Ca1 Cu5 (F-43m), in the LaCu5 lattice by PBEsol (remark: doubtful: two programs disagree under PBEsol) → ⟨ρλ⟩ (orientational average) 12.93 10⁻¹⁶ Ω m²
CuTaSn (P63/mmc) by PBEsol → ⟨ρλ⟩ (orientational average) 12.54 10⁻¹⁶ Ω m², ρ0λ within the basal plane 13.96 10⁻¹⁶ Ω m², (ρλ)_c 10.42 10⁻¹⁶ Ω m², Voigt-Reuss-Hill Poisson ratio ν_VRH 0.420
As1 Pt1 Rh1 (F-43m) by PBEsol → ⟨ρλ⟩ (orientational average) 13.42 10⁻¹⁶ Ω m²